r²SCAN run on SnGe in F-43m finished: work of adhesion to MgO(001) by r2SCAN = 0.12 J/m²